First-principles data

- Bi2SiO5 in #62: r²SCAN density 7.59 g/cm³
- PSe2 in #5: optB86b-vdW density 4.17 g/cm³, energy above competing phases 31 meV/atom
- a-Si0.7Al0.3O0.521N0.886: r²SCAN+rVV10 (remark: a learned potential made the glass) density 3.002 g/cm³, Young's modulus 203.637 GPa, mean coordination of the cations 4.069, mean bond length 1.755 Å, formation energy -1.784 eV/atom
- La4Bi2S9 in Pnma: r²SCAN+rVV10 density 5.67 g/cm³, energy above competing phases 13 meV/atom, cohesive energy 5.15 eV/atom
- Ni2In2O5 in #147: r²SCAN+U density 6.91 g/cm³, energy above competing phases 84 meV/atom
- Mg2YSbO6 in R-3: r²SCAN density 4.720 g/cm³, mean distance to the nearest neighbour 2.029 Å, lattice constant a 5.243 Å, lattice constant c 15.75 Å, mean distance from the Y site to its 6 nearest neighbours 2.282 Å
- Mn2SiO5 in C2/c: r²SCAN density 4.08 g/cm³, energy above competing phases 58 meV/atom, cohesive energy 5.54 eV/atom
- amorphous Ge20Sb20Sn13S47: r²SCAN+rVV10 (remark: a learned potential made the glass) density 4.362 g/cm³, Young's modulus 27.947 GPa, mean coordination 2.850, mean bond length 2.526 Å, formation energy -0.203 eV/atom
- K4AgCuSiF12 in #71: r²SCAN+U+rVV10 density 3.49 g/cm³, energy above competing phases 53 meV/atom
- La2Ag5Cd5 in Pmmm: r²SCAN density 8.47 g/cm³, energy above competing phases 8 meV/atom, cohesive energy 2.57 eV/atom, states at Fermi level 0.55 per eV per atom
- Li8RhS6 in #148: r²SCAN density 2.53 g/cm³, energy above competing phases 140 meV/atom, cohesive energy 3.57 eV/atom, states at Fermi level 0.28 per eV per atom
- Mo3Mn8Ir in P3m1: r²SCAN density 9.65 g/cm³